First-principles data

- monoclinic Ba1 Sn2 Sr1 Te4 in P2/m, no. 10: OFR2 cell volume 283.9 Å³, number of formula units Z 1
- trigonal O6 Rh2 Sr1 in P-31m, no. 162: MACE-MPA-0 (machine-learned potential) cell volume 129.4 Å³, number of atoms in the cell 9
- tetragonal Li2 Si1 Te4 Zn1 in I-42m, no. 121: HSE06+D3 cell volume 430.4 Å³, number of atoms in the cell 16, volume per atom 26.90 Å³
- hexagonal N2 W1 in P-6m2, no. 187: r²SCAN cell volume (Z = 1) 28.55 Å³
- PbVO3Cl in Pnma: r2SCANh cell volume (Z = 4) 386.2 Å³
- rhombohedral F3 H6 La1 Y2 in R-3m, no. 166: SevenNet-l3i5 (machine-learned potential) cell volume (hexagonal axes) 538.3 Å³, number of atoms in the cell 36
- orthorhombic Cr1 O3 Si1 in Pnma, no. 62: r2SCAN+U cell volume (Z = 4) 219.6 Å³
- orthorhombic In2 Se1 in Fmm2, no. 42: PBEsol cell volume (Z = 4) 312.7 Å³
- tetragonal Ta2 V1 in P4/mmm, no. 123: MACE-MPA-0 (machine-learned potential) cell volume 99.68 Å³, number of formula units Z 2
- Ga6P5As in P31m: r²SCAN cell volume (12 atoms) 247.7 Å³
- HfO2 in P42/nmc: HSE06 cell volume (Z = 2) 65.14 Å³
- hexagonal Ag2 P1 Sb1 Sr2 in P-6m2, no. 187: PBEsol cell volume 150.6 Å³, number of formula units Z 1
- cubic I1 O6 Pb2 Rb1 in Fm-3m, no. 225: MACE-MPA-0 (machine-learned potential) cell volume 694.0 Å³, number of atoms in the cell 40
- CaYZn4 in Immm: PET-OMat-S (machine-learned potential) cell volume 252.3 Å³, number of formula units Z 2
- tetragonal Ga1 Ge2 Nb4 Sb4 Si1 in I-42m, no. 121: r2SCAN-L cell volume (24 atoms) 456.3 Å³
- orthorhombic Cd1 Rb2 Si1 in Cmcm, no. 63: PBEsol cell volume 567.8 Å³, number of formula units Z 4, volume per atom 35.49 Å³